First-principles data

At the r²SCAN+rVV10 level, trigonal PdAg2Rb3Cl9 (P-3m1, trigonal) shows a localized surface plasmon resonance quality factor −ε1/ε2 at 633 nm of 0.44, a fraction of incident sunlight absorbed by an opaque specimen of 60 %, a VLT (10 nm film) of 78 %, a hyperbolic bandwidth of 0.00 eV and an absorptive part ε2 of the interband dielectric function averaged from 800 to 2500 nm of 15.